Calculated properties

Task: estimate the r²SCAN+rVV10 result for the MgO$_2$H$_2$(0001)/MnSe(100) interface.
Answer: work of separation 0.31 J/m², shortest distance across 2.66 Å and interface dipole -0.34 eV

Q: What does HSE06 hybrid DFT give for TlCuFe2Se2S2 (space group No. 119)?
A: The calculated least direct gap is 1.63 eV and the calculated band gap with spin-orbit coupling is 1.33 eV.

Q: What does DFT (PBEsol) give for a (10$\bar{1}$0) slab of LiPrGe (space group P$\bar{6}$2m) (film thickness 6.2 Å) (remark: doubtful: the cell may not be fully relaxed)?
A: The surface energy is 1.2 J/m2.

Task: estimate the r²SCAN+U+rVV10 result for Co$_2$PuI$_8$ (space group P$\bar{1}$).
Answer: sizes of spin moments (with spin-orbit coupling, Co) 2.53 μB, sizes of spin moments (with spin-orbit coupling, Pu) 4.38 μB and net spin moment (with spin-orbit coupling) 9.93 μB per formula unit